CuSO4 [#82] by r²SCAN => cell volume (Z = 2) 151.4 Å³
RuNbTa2 [#123] by r²SCAN => unit cell volume 66.59 Å³, number of formula units Z 1, volume per atom 16.65 Å³
ScOI [#12] by r2SCAN+rVV10 => cell volume V (Z = 8) 534.7 Å³, volume per atom 22.28 Å³
InGa2 [R-3m] by MACE-MPA-0 (machine-learned potential) (remark: doubtful: it relaxed to a cell whose proportions differ from the given one's by over 8%) => cell volume V (hexagonal axes, 9 atoms) 213.6 Å³